[DFT-r2SCAN] Ta3RhS6 [P6_322]: E above hull = 0.0 meV per atom, cohesion energy = 5.85 eV/atom, electronic density of states at the Fermi level N(E_F) = 0.33 per eV per atom, bare linear specific-heat coefficient γ_b = 7.7 mJ/(mol K²), mass density = 8.03 g/cm³, E_form (SOC) = -1.137 eV/atom
[DFT-r2SCAN] In3PtCa3Ge2 [P-62m]: E above hull = 0.0 meV per atom, cohesion energy = 3.75 eV/atom, electronic density of states at the Fermi level N(E_F) = 0.25 per eV per atom, bare linear specific-heat coefficient γ_b = 5.31 mJ/(mol K²), mass density = 6.49 g/cm³, E_form (SOC) = -0.764 eV/atom
[r2SCAN+rVV10] WTa3Te2S6 [Imm2]: E above hull = 74 meV per atom, cohesion energy = 5.64 eV/atom, electronic density of states at the Fermi level N(E_F) = 0.52 per eV per atom, bare linear specific-heat coefficient γ_b = 14.6 mJ/(mol K²), mass density = 7.65 g/cm³, E_form (SOC) = -0.897 eV/atom
[DFT-r2SCAN] MnNdGe [P4/nmm]: E above hull = 0.0 meV per atom, electronic density of states at the Fermi level N(E_F) = 0.08 per eV per atom, bare linear specific-heat coefficient γ_b = 0.57 mJ/(mol K²), mass density = 6.94 g/cm³, total magnetic moment μ_tot excluding 4f electrons = 0.00 μB per formula unit